Calculated properties

1. SnGe2SiSe8 [No. 81]: MS-PBEl (remark: doubtful: it relaxed to a cell whose proportions differ from the given one's by over 8%) unit cell volume 375.0 Å³, number of atoms in the cell 12, volume per atom 31.25 Å³
2. Cr5O12 [No. 177]: r2SCAN+U unit cell volume 252.3 Å³, number of formula units Z 1, volume per atom 14.84 Å³
3. Ta6Nb [No. 12]: PBEsol unit cell volume (Z = 2) 247.0 Å³
4. Mg3GeO [No. 221]: PBEsol unit cell volume 74.64 Å³, number of atoms in the cell 5